Computed values

r²SCAN+rVV10 gives tetragonal HgZnSnGeP4 in I-4 a unit-cell volume of 355.4 Å³ and a number of atoms in the cell of 16.

HSEsol+SOC predicts that Hf3C2 in P-3m1 has a unit-cell volume (Z = 1) of 72.92 Å³.

r²SCAN predicts that monoclinic Ba2PdSi in P21/m has a unit-cell volume (Z = 2) of 253.4 Å³ and a volume per atom of 31.67 Å³.

r²SCAN gives hexagonal YLuRu6C4 in P6/mmm a unit-cell volume of 149.4 Å³ and a number of atoms in the cell of 12.

vdW-DF3-opt2 gives trigonal ZrSSe in P-3m1 a unit-cell volume (Z = 2) of 142.2 Å³.

r²SCAN+rVV10 predicts that trigonal MgAlSb in P3m1 has a unit-cell volume of 1909 Å³ and a number of atoms in the cell of 78.

BEEF-vdW predicts that CdGeI4 in C2/m has a unit-cell volume of 487.4 Å³ and a number of atoms in the cell of 12.

PET-OMAD-S (machine-learned potential) predicts that orthorhombic ZnPbPAs in I212121 has a unit-cell volume of 397.2 Å³ and a number of formula units Z of 4.

MACE-MPA-0 (machine-learned potential) gives cubic PtGe in P213 a unit-cell volume of 132.7 Å³ and a number of formula units Z of 4.

AM05 predicts that rhombohedral Ga3YN4 in R3m has a unit-cell volume (hexagonal axes) of 308.1 Å³, a number of atoms in the cell of 24 and a volume per atom of 12.84 Å³.

N12 gives triclinic Sn2Ge2STe3 in P-1 a unit-cell volume of 216.6 Å³, a number of atoms in the cell of 8 and a volume per atom of 27.08 Å³.

r²SCAN+rVV10 gives monoclinic TlSbP2S6 in P21 a unit-cell volume of 484.8 Å³, a number of formula units Z of 2 and a volume per atom of 24.24 Å³.

AM05 predicts that hexagonal LiBaSb in P-6m2 has a unit-cell volume of 93.78 Å³ and a number of formula units Z of 1.

SevenNet-0 (machine-learned potential) predicts that monoclinic B2NAs in Cm (remark: doubtful: it relaxed to a cell whose proportions differ from the given one's by over 8%) has a unit-cell volume (Z = 2) of 91.15 Å³ and a volume per atom of 11.39 Å³.

r²SCAN predicts that tetragonal Rh2MoO6 in P42/mnm has a unit-cell volume (18 atoms) of 192.8 Å³ and a volume per atom of 10.71 Å³.

MACE-MPA-0 (machine-learned potential) predicts that monoclinic GeSi2 in C2/m has a unit-cell volume (Z = 4) of 255.5 Å³ and a volume per atom of 21.29 Å³.